Computed values

HgMg$_{3}$Te$_{3}$Se [R3m]; DFT (PBEsol); unit cell volume (hexagonal axes) 761.7 Å³; number of formula units Z 3
CaGa2S4 [Fddd]; r2SCANh; unit cell volume (Z = 32) 4935 Å³
ZrCl2F [Cmcm]; r2SCAN+rVV10; unit-cell volume (Z = 4) 370.7 Å³
Mn$_{2}$Co$_{5}$SiB$_{2}$ [P4/mbm]; r2SCAN meta-GGA; cell volume V (20 atoms) 197.0 Å³
Pt$_{3}$Pd$_{2}$ [P$\bar{3}$m1]; r2SCAN meta-GGA; cell volume V (Z = 1) 75.68 Å³
NaCaNi$_{2}$Ti$_{8}$N$_{12}$ [Pmma]; r2SCAN meta-GGA; cell volume V (48 atoms) 511.7 Å³
L12 LaPd3 [Pm-3m]; r2SCAN meta-GGA; unit-cell volume (4 atoms) 74.16 Å³
monoclinic potassium chlorate [P2$_{1}$/m]; r2SCAN+rVV10; unit-cell volume 162.8 Å³; number of atoms in the cell 10